According to HSE06, Ca_Ga-Ga_i in wurtzite GaN [No. 186] has an ε(0/+2) − E_v of 3.04 eV and an E_c − ε(0/+2) of 0.16 eV.
At the r2SCAN+U+rVV10 shifted to the HSE06 gap level, KMgMnCl6 [C2/c] shows a long-wavelength refractive index of 1.79, a high-frequency dielectric constant of 3.21, a n(589 nm) of 1.82, a long-wavelength Δn of 0.217, an optical anisotropy Δn (589 nm) of 0.350 and a direct-transition absorption onset at α = 1 × 10⁴ cm⁻¹ of 1.86 eV.